Within DFT-PBE, Ni3Pb2S2 in R-3m is found to have a unit-cell volume (hexagonal axes) of 386.2 Å³ and a number of formula units Z of 3.